BiScO2S (P4mm, no. 99) by DD-RSH-CAM -> calculated energy gap 2.86 eV
Ca2SbF (Pmmn, no. 59) by HSE06 hybrid DFT -> calculated Eg (direct) 1.57 eV
LaSbO4 (P21/c), holes by HSE06 + SOC -> thermopower S with 1e+18 carriers/cm³ at 600 K 767 uV/K, thermopower S with 1e+19 carriers/cm³ at 600 K 569 uV/K, thermopower S with 1e+20 carriers/cm³ at 600 K 373 uV/K, thermopower S with 1e+21 carriers/cm³ at 600 K 194 uV/K
FeCo3B2 (Fmm2) by r2SCAN meta-GGA -> average DOS within approximately ±0.4 eV of the Fermi level 0.558 states/eV per atom, spin polarization near the Fermi level -56.40 %, highest zone-center phonon frequency of the computed cell 572.8 1/cm, max. atomic spin moment ms 2.718 μ_B